Q: What does PBEsol give for tetragonal Al3Ru2 (space group I4/mmm, tetragonal) (+3.38% shear strain between [100] and [001]) (remark: without LO-TO splitting)?
A: The highest zone-center phonon is 413 cm⁻¹.

Q: What does r2SCAN+rVV10 give for triclinic C10H7F2N3O (space group P-1, triclinic)?
A: The electron mass (at 16° from the normal to the bc plane) is 39 m_e.